DFT results

formula; space group; theory; remark; result
FeCoNi2Pt4; I4/mmm; HISS; -; volume of the conventional unit cell (Z = 2) 220.4 Å³
Cu3Ti-type Cu3Sn; -; MACE-MPA-0 (machine-learned potential); -; "volume of the conventional unit cell (8 atoms) 115.4 Å³; volume per atom 14.43 Å³"
KMnO2; Pmmn; r2SCAN+U; -; volume of the conventional unit cell (8 atoms) 105.8 Å³
GdThC2Br; Cm; r2SCAN+rVV10; -; volume of the conventional unit cell (Z = 2) 199.5 Å³
Mn4As3; C2/m; DFT-r2SCAN; "not the ground state; doubtful"; "volume of the conventional unit cell 478.3 Å³; number of atoms in the cell 28"
Ba3FeRu2O9; P63mc; r2SCAN+U; -; volume of the conventional unit cell (30 atoms) 401.7 Å³
Zr2Ir3Cd2; R-3m; DFT-HSE06; -; "volume of the conventional unit cell (hexagonal axes, Z = 3) 394.4 Å³; volume per atom 18.78 Å³"
Mn2SiO5; Pnnm; r2SCAN+U; -; "volume of the conventional unit cell 389.4 Å³; number of formula units Z 4"